Computed values

Task: estimate the r2SCAN result for WRh3Ga2 (P4/mmm).
Answer: enthalpy of formation -0.52 eV per atom